Simulation summary

MnRh2Cu [P4/mmm] by r2SCAN -> Mn 3d PDOS at EF (states/eV/Mn atom) 0.56, Rh 4d PDOS at EF (states/eV/Rh atom) 1.38, Cu 3d PDOS at EF (states/eV/Cu atom) 0.41
ZrHfSbP [No. 164] by r2SCAN -> Hf 5d PDOS at EF (states/eV/Hf atom) 0.42, Zr 4d PDOS at EF (states/eV/Zr atom) 0.39, Sb 5s PDOS at EF (states/eV/Sb atom) 0.006, Sb 5p PDOS at EF (states/eV/Sb atom) 0.037, P 3p PDOS at EF (states/eV/P atom) 0.021
GaPt₂La [No. 62] by r2SCAN -> La 5d PDOS at EF (states/eV/La atom) 0.60, La 4f PDOS at EF (states/eV/La atom) 0.094, Pt 5d PDOS at EF (states/eV/Pt atom) 0.22, Ga 4s PDOS at EF (states/eV/Ga atom) 0.063, Ga 4p PDOS at EF (states/eV/Ga atom) 0.58
ZnNiTiP₃O₁₂ [No. 161] by r²SCAN+U -> Zn 3d PDOS at EF (states/eV/Zn atom) 0.007, Ni 3d PDOS at EF (states/eV/Ni atom) 0.34, Ti 3d PDOS at EF (states/eV/Ti atom) 0.004, P 3p PDOS at EF (states/eV/P atom) 0.004, O 2p PDOS at EF (states/eV/O atom) 0.094
Zn₆Au₅Rh [No. 71] by r2SCAN -> Rh 4d PDOS at EF (states/eV/Rh atom) 0.80, Au 5d PDOS at EF (states/eV/Au atom) 0.071, Zn 3d PDOS at EF (states/eV/Zn atom) 0.007
BiPd₂Ba₂ [No. 71] by r²SCAN+rVV10 -> Ba 5d PDOS at EF (states/eV/Ba atom) 0.36, Pd 4d PDOS at EF (states/eV/Pd atom) 0.29, Bi 6s PDOS at EF (states/eV/Bi atom) 0.030, Bi 6p PDOS at EF (states/eV/Bi atom) 0.59
Ir₂MnV [No. 25] by r2SCAN -> V 3d PDOS at EF (states/eV/V atom) 1.02, Mn 3d PDOS at EF (states/eV/Mn atom) 0.39, Ir 5d PDOS at EF (states/eV/Ir atom) 0.45
MgInSn [I4mm] by r2SCAN -> In 5s PDOS at EF (states/eV/In atom) 0.14, In 5p PDOS at EF (states/eV/In atom) 0.39, Sn 5s PDOS at EF (states/eV/Sn atom) 0.10, Sn 5p PDOS at EF (states/eV/Sn atom) 0.51
Rh₄MnCa₂Sb₃ [No. 115] by r2SCAN -> Ca 3d PDOS at EF (states/eV/Ca atom) 0.33, Mn 3d PDOS at EF (states/eV/Mn atom) 0.21, Rh 4d PDOS at EF (states/eV/Rh atom) 0.52, Sb 5s PDOS at EF (states/eV/Sb atom) 0.026, Sb 5p PDOS at EF (states/eV/Sb atom) 0.50
BiRh₃H [No. 221] by r2SCAN -> Rh 4d PDOS at EF (states/eV/Rh atom) 0.98, Bi 6s PDOS at EF (states/eV/Bi atom) 0.018, Bi 6p PDOS at EF (states/eV/Bi atom) 0.034, H 1s PDOS at EF (states/eV/H atom) 0.001
Ag₄Sc₂YSi₄ [No. 71] by r2SCAN -> Y 4d PDOS at EF (states/eV/Y atom) 0.50, Sc 3d PDOS at EF (states/eV/Sc atom) 0.43, Ag 4d PDOS at EF (states/eV/Ag atom) 0.055, Si 3p PDOS at EF (states/eV/Si atom) 0.17
YW3B4 [Pmm2] by r2SCAN -> Y 4d PDOS at EF (states/eV/Y atom) 0.39, W 5d PDOS at EF (states/eV/W atom) 0.50, B 2p PDOS at EF (states/eV/B atom) 0.11